Calculated properties

r2SCAN run on Al2Pd4ScTi [No. 123] finished: volume = 15 Å³ per atom